We ran r2SCAN with HSE06 band edges on the P self-interstitial (P_i) in chalcopyrite In0.5Ga0.5P (I-42d) and found that its zero-phonon line for hole capture in charge state 0 is 0.99 eV and its relaxation energy E_rel (hole capture, initial charge 0) is 0.76 eV.
We ran r2SCAN with HSE06 band edges on a Tb dopant on a Ca site (Tb_Ca) in CaAlTaO5 (C2/c) (remark: further charges may be stable) and found that its zero-phonon line for hole capture in charge state 0 is 4.80 eV, its relaxation energy E_rel (hole capture, initial charge 0) is 1.06 eV, its average vibrational quantum for hole capture by a center of charge 0 is 84 meV, its classical barrier for nonradiative hole capture in charge state 0 is 3.30 eV, its luminescence band maximum for radiative capture of a hole by the defect with charge 0 is 3.74 eV and its emission FWHM at 300 K for hole capture in charge state 0 is 0.73 eV.
We ran r2SCAN with HSE06 band edges on Eu on Sn's site in Be2SnSiAs4 (I-4) and found that its zero-phonon line energy E_ZPL for capture of an electron by the defect with charge 0 is 0.89 eV, its lattice relaxation energy for electron capture by the 0 charge state is 0.10 eV, its peak photon energy emitted if electron capture by the 0 charge state is radiative is 0.79 eV and its full width at half maximum of the emission band at 300 K for electron capture at charge 0 is 0.17 eV.
When a Fe dopant on a Sc site (Fe_Sc) in KScO2 (R-3m) is calculated with r2SCAN with HSE06 band edges, the zero-phonon line for hole capture in charge state -1 is 3.52 eV, the relaxation energy E_rel (hole capture, initial charge -1) is 1.01 eV, the average vibrational quantum for hole capture by a center of charge -1 is 59 meV, the lower bound to the Huang-Rhys S factor for hole capture at a centre in charge state -1 is 17.1, the classical barrier for nonradiative hole capture in charge state -1 is 1.56 eV and the luminescence band maximum for radiative capture of a hole by the defect with charge -1 is 2.51 eV.
We ran r2SCAN+rVV10 with HSE06 band edges on a F dopant on a S site (F_S) in As2SeS2 (P21/c) (site 4e at 0.37 0.63 0.38) (remark: further charges may be stable) and found that its zero-phonon line for hole capture in charge state -1 is 1.18 eV, its relaxation energy E_rel (hole capture, initial charge -1) is 0.44 eV, its average vibrational quantum for hole capture by a center of charge -1 is 15 meV, its lower bound to the Huang-Rhys S factor for hole capture at a centre in charge state -1 is 29.2, its classical barrier for nonradiative hole capture in charge state -1 is 0.31 eV and its luminescence band maximum for radiative capture of a hole by the defect with charge -1 is 0.74 eV.
We ran r2SCAN with HSE06 band edges on a K dopant on a Ba site (K_Ba) in Ba2SrSeO6 (Fm-3m) (remark: further charges may be stable) and found that its zero-phonon line energy E_ZPL for capture of an electron by the defect with charge 0 is 3.72 eV, its lattice relaxation energy for electron capture by the 0 charge state is 1.20 eV, its average phonon energy for electron capture in charge state 0 is 62 meV, its S (Huang–Rhys, lower bound) for e⁻ capture at q = 0 is 19.5, its classical barrier for nonradiative electron capture in the 0 charge state is 1.32 eV and its peak photon energy emitted if electron capture by the 0 charge state is radiative is 2.52 eV.
When the Tb self-interstitial (Tb_i) in terbium tantalate (TbTaO4) (C2/c) is calculated with r2SCAN with HSE06 band edges (remark: further charges may be stable), the zero-phonon line for hole capture in charge state +2 is 3.71 eV, the relaxation energy E_rel (hole capture, initial charge +2) is 0.64 eV, the average vibrational quantum for hole capture by a center of charge +2 is 61 meV, the lower bound to the Huang-Rhys S factor for hole capture at a centre in charge state +2 is 10.5, the classical barrier for nonradiative hole capture in charge state +2 is 3.71 eV and the luminescence band maximum for radiative capture of a hole by the defect with charge +2 is 3.07 eV.
We ran r2SCAN with HSE06 band edges on an Al vacancy defect (Vac_Al) in α-aluminum oxide (R-3c) (remark: further charges may be stable) and found that its zero-phonon line energy E_ZPL for capture of an electron by the defect with charge -2 is 4.70 eV, its lattice relaxation energy for electron capture by the -2 charge state is 1.46 eV, its average phonon energy for electron capture in charge state -2 is 82 meV, its S (Huang–Rhys, lower bound) for e⁻ capture at q = -2 is 17.7, its classical barrier for nonradiative electron capture in the -2 charge state is 1.81 eV and its peak photon energy emitted if electron capture by the -2 charge state is radiative is 3.25 eV.